Crystal  Symmetry  System  Method  Result
YZr<sub>3</sub>Fe<sub>8</sub>  R3m, rhombohedral  -  r2SCAN + SOC  magnetic anisotropy constant 0.029 MJ/m³; magnetic anisotropy energy 0.0042 meV per magnetic atom; magnetic anisotropy field 0.083 T; magnetic hardness parameter 0.22; bound on the energy product 53 kJ/m³; spin magnetisation 0.89 T
NiSiSe  Pca2<sub>1</sub>, orthorhombic  -  r2SCAN + SOC  r2SCAN gap with the coupling 0.20 eV
A-site-ordered perovskite LaCu<sub>3</sub>Fe<sub>4</sub>O<sub>12</sub>  -  -  r2SCAN+U  highest phonon frequency 627 cm-1; highest longitudinal phonon frequency at gamma 594 cm-1; mean phonon frequency 359 cm-1; Debye temperature of the mean phonon frequency 690 K; widest phonon gap 15 cm-1; zero point energy 66.9 meV/atom
Fe<sub>7</sub>CoAl<sub>2</sub>Si<sub>6</sub>  R-3m, rhombohedral  spin-orbit: if heavy  r2SCAN  resistivity at 300 K of a square wire 8 nm wide in r2SCAN, with any correction for spin-orbit coupling 31.7 μΩ cm